compound & symmetry & method & T$_{MF}$ [K] & paramagnetic Curie–Weiss temperature [K] & spin wave (SW) bandwidth W$_{SW}$ [meV] \\
\hline
VNi$_2$Se$_4$ & P-42m, no. 111 & r2SCAN & 434 & 316 & 370 \\